Simulation summary

Ac2SeH4 in No. 166, on the lattice of Ac2SH4 by PBEsol -> elastic constant C33 137.4 GPa, elastic constant C44 28.12 GPa, ν_VRH 0.288, longitudinal wave speed cL in a polycrystal 4.060 km/s, shear sound speed (polycrystalline) 2.215 km/s, Debye temperature from elastic wave velocities 292.3 K
CoPdO2 delafossite by r²SCAN+D3 -> elastic constant C33 614 GPa, elastic constant C44 60.1 GPa, elastic constant C66 112 GPa
Zr3Ti3Sn2Ga in No. 189 by PBEsol -> elastic constant C33 156.4 GPa, elastic constant C44 88.74 GPa, ν_VRH 0.266, longitudinal wave speed cL in a polycrystal 5.565 km/s, shear sound speed (polycrystalline) 3.142 km/s, Debye temperature from elastic wave velocities 386.1 K
CaSWO6 in No. 143 by r2SCAN -> elastic constant C33 63.82 GPa, elastic constant C44 34.94 GPa, ν_VRH 0.300, longitudinal wave speed cL in a polycrystal 4.464 km/s, shear sound speed (polycrystalline) 2.386 km/s, Debye temperature from elastic wave velocities 333.0 K
Ba3In4O9 in No. 146 by PBEsol -> elastic constant C33 219.2 GPa, elastic constant C44 29.59 GPa, ν_VRH 0.327, longitudinal wave speed cL in a polycrystal 5.059 km/s, shear sound speed (polycrystalline) 2.564 km/s, Debye temperature from elastic wave velocities 344.7 K
Ru4Ni5 in I4/mmm, on the lattice of Fe4Ni5 by PBEsol -> elastic constant C33 607.2 GPa, elastic constant C44 245.4 GPa, ν_VRH 0.315, longitudinal wave speed cL in a polycrystal 7.356 km/s, shear sound speed (polycrystalline) 3.824 km/s, Debye temperature from elastic wave velocities 576.5 K
Ti3AlC2 in No. 194 by r2SCAN -> elastic constant C33 319 GPa, elastic constant C44 129 GPa, elastic constant C66 150 GPa
ScAl5N6 in No. 157 by PBEsol -> elastic constant C33 274.4 GPa, elastic constant C44 101.9 GPa, ν_VRH 0.283, longitudinal wave speed cL in a polycrystal 9.766 km/s, shear sound speed (polycrystalline) 5.370 km/s, Debye temperature from elastic wave velocities 801.4 K